DFT results

Compound, Symmetry, System, Functional, Remark, E_form (E_F at midgap) [eV]
Ca3AsN, No. 62, "vacancy on the arsenic sublattice, at the defect's most favorable μ limit", r2SCAN with HSE06 band edges, further charges may be stable, 0.24
pentafluorophenylsilver (AgC6F5), No. 63, "vacancy on the fluorine sublattice, 8g (0.24, 0.16, 0.25), in the defect's most favourable growth limit", r2SCAN+rVV10 with HSE06 band edges, further charges may be stable, 1.89
3C-silicon carbide, No. 216, "substitutional copper on the carbon site, at the defect's most favorable μ limit", r2SCAN with HSE06 band edges, further charges may be stable, 5.03
Sn2O(SO4), P-421c, "interstitial Li, in the growth that favours it most", r2SCAN with HSE06 band edges, -, 1.53
Ba2BN2F, No. 62, "vacancy on the fluorine sublattice, at the defect's most favorable μ limit", r2SCAN with HSE06 band edges, -, -0.09
tetragonal silicon disulfide, No. 122, "native silicon interstitial, at the defect's most favorable μ limit", r2SCAN with HSE06 band edges, -, 3.43
zinc-blende CdTe, F-43m, "Cd on Te's site, in the growth that favours it most", r2SCAN+rVV10 with HSE06 band edges, further charges may be stable, 1.96
rubidium tetrabromoaurate (RbAuBr4), No. 14, "substitutional barium on the rubidium site, host decomposition products as atomic reservoirs", r2SCAN+rVV10 with HSE06 band edges, further charges may be stable, 0.13
titanium iron ruthenium silicide TiFeRuSi, No. 216, "substitutional phosphorus on the silicon site, at the defect's most favorable μ limit", r2SCAN with HSE06 band edges, -, 1.88
barium silver antimonide Ba2AgSb, No. 225, "vacancy on the barium sublattice, at the defect's most favorable μ limit", r2SCAN+rVV10 with HSE06 band edges, further charges may be stable, 1.60
aluminum molybdenum oxide Al2MoO6, No. 136, "substitutional chlorine on the oxygen site, 8j site at (0.3, 0.3, 0.33), most favorable growth conditions for the defect", r2SCAN with HSE06 band edges, further charges may be stable, 1.67
copper zinc gallium sulfide CuZn2GaS4, No. 121, "vacancy on the copper sublattice, at the defect's most favorable μ limit", r2SCAN with HSE06 band edges, -, -0.21
gallium aluminum nitride GaAlN2, No. 156, "substitutional magnesium on the aluminum site, at the defect's most favorable μ limit", r2SCAN with HSE06 band edges, further charges may be stable, 0.57
Sr5SeS4, C2/m, "interstitial H, in the growth that favours it most", r2SCAN+rVV10 with HSE06 band edges, -, 1.71
paracostibite (cobalt antimony sulfide), -, "vacancy on the cobalt sublattice, at the defect's most favorable μ limit", r2SCAN with HSE06 band edges, further charges may be stable, 1.59
lanthanum zirconate (La2Zr2O7), No. 12, "native zirconium interstitial, at the defect's most favorable μ limit", r2SCAN with HSE06 band edges, further charges may be stable, -1.45
Ca2P2S6, No. 14, "substitutional chlorine on the sulfur site, lattice site 4e (0.08, 0.19, 0.93), growth environment where the defect forms most readily", r2SCAN with HSE06 band edges, further charges may be stable, 1.42
Cu2ZnGeTe3S, No. 8, "interstitial hydrogen atom, at the defect's most favorable μ limit", r2SCAN+rVV10 with HSE06 band edges, -, 1.69
tin tantalum oxide SnTaO3, No. 5, "substitutional fluorine on the oxygen site, Wyckoff position 4c at (0.15, 0.63, 0.34), growth conditions giving the defect its lowest formation energy", r2SCAN with HSE06 band edges, "further charges may be stable; Its formation energy is below zero at every Fermi level, so either the crystal takes up this defect in bulk, or a competing phase that would limit it isn't listed", -0.60
InAsS3, No. 62, "substitutional magnesium on the indium site, at the defect's most favorable μ limit", r2SCAN+rVV10 with HSE06 band edges, -, 0.93
RbNa2BO3, Pmmn, "interstitial Na, in the growth that favours it most", r2SCAN with HSE06 band edges, -, 1.13
AgCu2SbS4, I-42m, "N on S's site, in the growth that favours it most", r2SCAN with HSE06 band edges, -, 3.48
zirconia (ZrO2), No. 29, "vacancy on the zirconium sublattice, at the defect's most favorable μ limit", r2SCAN with HSE06 band edges, further charges may be stable, 2.51
lanthanum copper tin selenide La3CuSnSe7, No. 173, "substitutional antimony on the tin site, at the defect's most favorable μ limit", r2SCAN+rVV10 with HSE06 band edges, -, 0.56